DFT results

1. RaGaAl (P-6m2): PBEsol unit-cell volume 91.08 Å³, number of formula units Z 1, volume per atom 30.36 Å³
2. MgBaGe (P4/nmm): r2SCAN+rVV10 conventional cell volume (Z = 2) 169.9 Å³, volume per atom 28.32 Å³